Calculated properties

With r2SCAN+U, we obtain for Li8Mn2Fe2O11 (P1) a m_h* along b of 6.0 m_e. With r2SCAN+U+rVV10, we obtain for monoclinic C6H18N2O10Te2V2 (No. 14) a m*_h,∥c of 2.2 m_e and a m_h* along b of 12 m_e.